DFT results

MS1 gives In$_2$Ru (Fddd) a unit cell volume of 435.2 Å³ and a number of atoms in the cell of 24.

DFT (r2SCAN) predicts that RhGe$_4$ (P3$_1$21) has a unit cell volume (15 atoms) of 261.9 Å³.

rigid-ion Morse (force field) predicts that thortveitite (Sc$_2$Si$_2$O$_7$) has a unit cell volume of 256.5 Å³ and a number of atoms in the cell of 22.

DFT (r2SCAN) predicts that Ga$_2$Cu$_2$PdNiZr$_2$ (P-4m2) has a unit cell volume (8 atoms) of 120.0 Å³.

MACE-MPA-0 (machine-learned potential) predicts that TiZr$_2$HfO$_8$ (C222) has a unit cell volume of 336.4 Å³, a number of formula units Z of 2 and a volume per atom of 14.01 Å³.

r²SCAN+D3(BJ) predicts that 1T-VS$_2$ (P-3m1) has a unit cell volume (3 atoms) of 50.54 Å³.

DFT (PBEsol) gives TcZrSi (P-62m) a unit cell volume (9 atoms) of 141.2 Å³.

DFT (r2SCAN) predicts that Co3NiB4 (Pmm2) has a unit cell volume (Z = 1) of 61.52 Å³.